DFT results

At the HISS level, Ti3WAl4 [C2/m, monoclinic] shows a unit cell volume (Z = 2) of 249.1 Å³.
According to r2SCAN+rVV10, Ni2Se [Cmcm, orthorhombic] has a unit cell volume of 182.8 Å³, a number of formula units Z of 4 and a volume per atom of 15.23 Å³.
According to r2SCAN+rVV10, ZnNb4Se8 [F-43m] has a cell volume V of 1134 Å³ and a number of formula units Z of 4.
At the MACE-MPA-0 (machine-learned potential) level, fluorite-type MgF2 shows a unit-cell volume of 122.7 Å³, a number of formula units Z of 4 and a volume per atom of 10.23 Å³.
At the r2SCAN+rVV10 level, LiAgSn2Te3 [R3m, rhombohedral] shows a cell volume (hexagonal axes, Z = 3) of 596.2 Å³.
At the DFT-r2SCAN level, ZrCoNi [Imma, orthorhombic] shows a unit cell volume (Z = 4) of 165.8 Å³ and a volume per atom of 13.82 Å³.
At the DFT-r2SCAN level, SnFCl [P4/nmm, tetragonal] shows a volume of the conventional unit cell of 118.3 Å³ and a number of atoms in the cell of 6.
At the PET-OMat-S (machine-learned potential) level, Pt6PbSi2 [P-6, hexagonal] shows a cell volume of 147.4 Å³, a number of formula units Z of 1 and a volume per atom of 16.38 Å³.
At the r2SCAN+rVV10 level, Ba(BF4)2 [C2/m, monoclinic] shows a unit cell volume (22 atoms) of 269.7 Å³ and a volume per atom of 12.26 Å³.
According to DFT-PBEsol, MgS [P42/mnm, tetragonal] has a cell volume of 188.0 Å³, a number of atoms in the cell of 8 and a volume per atom of 23.51 Å³.
At the DFT-PBEsol level, HfNiSi2 [P21/m, monoclinic] shows a unit-cell volume of 113.0 Å³, a number of atoms in the cell of 8 and a volume per atom of 14.12 Å³.
At the DFT-PBE level, MnSiO2(OH)2 [P21, monoclinic] shows a unit cell volume of 210.4 Å³ and a number of formula units Z of 2.
According to DFT-HSE06, PtAu2Hg [Cmm2, orthorhombic] has a volume of the conventional unit cell of 141.3 Å³, a number of formula units Z of 2 and a volume per atom of 17.66 Å³.
According to DFT-r2SCAN, Ba2AlTe3O12 [R-3m, rhombohedral] has a unit cell volume (hexagonal axes) of 779.8 Å³ and a number of atoms in the cell of 54.
According to PET-OMat-S (machine-learned potential), NbNi4Ga [P-1, triclinic] has a volume of the unit cell of 75.29 Å³ and a number of atoms in the cell of 6.
According to DFT-PBEsol, LiAgSn2 [P-3m1] has a unit cell volume of 91.21 Å³ and a number of atoms in the cell of 4.
According to DFT-r2SCAN, SrCu2AsSb [P4/nmm, tetragonal] has a unit-cell volume (Z = 2) of 205.4 Å³.
At the DFT-PBEsol level, LaPdAs [I41md, tetragonal] shows a unit-cell volume of 264.2 Å³ and a number of formula units Z of 4.
According to MACE-MPA-0 (machine-learned potential), Ga3P2As [I-4m2] has a conventional cell volume of 261.2 Å³ and a number of formula units Z of 2.
According to DFT (LDA), NiAs-type MoN has a unit cell volume (Z = 2) of 38.94 Å³.
At the DFT-PBE level, AlBP2 [P-4m2, tetragonal] shows a unit-cell volume (Z = 1) of 64.05 Å³ and a volume per atom of 16.01 Å³.
According to SCAN+rVV10, In2PtAg [P4/mmm, tetragonal] has a unit-cell volume (Z = 1) of 72.43 Å³ and a volume per atom of 18.11 Å³.
At the r2SCAN+rVV10 level, ilmenite LiNbO3 shows a volume of the unit cell (hexagonal axes) of 329.1 Å³, a number of formula units Z of 6 and a volume per atom of 10.97 Å³.
At the BLYP level, hexagonal MgB2 shows a unit-cell volume (3 atoms) of 29.23 Å³.
According to DFT-r2SCAN, CaYTl [P63/mmc, hexagonal] has a volume of the conventional unit cell of 175.8 Å³ and a number of formula units Z of 2.
According to DFT-r2SCAN, CrRh2Pt [I-4m2, tetragonal] has a cell volume of 112.0 Å³ and a number of atoms in the cell of 8.
At the PET-OMat-S (machine-learned potential) level, Ca2MnO3 [Immm, orthorhombic] shows a volume of the conventional unit cell of 158.4 Å³ and a number of atoms in the cell of 12.
According to PET-OMat-S (machine-learned potential), La2Ag2SiZn [P3m1, trigonal] has a cell volume V of 145.1 Å³ and a number of formula units Z of 1.
According to r2SCAN+rVV10, PbBiInTe4 [P3m1] has a cell volume of 249.3 Å³ and a number of atoms in the cell of 7.
According to DFT-r2SCAN, Fe2Co3Al [P2/m, monoclinic] has a volume of the unit cell of 68.43 Å³, a number of atoms in the cell of 6 and a volume per atom of 11.40 Å³.
At the DFT-r2SCAN level, AlB2-type ScB2 shows a cell volume of 30.30 Å³ and a number of formula units Z of 1.
According to DFT-HSE06, Hg2Si2O5 [C2, monoclinic] has a volume of the conventional unit cell of 335.7 Å³ and a number of atoms in the cell of 18.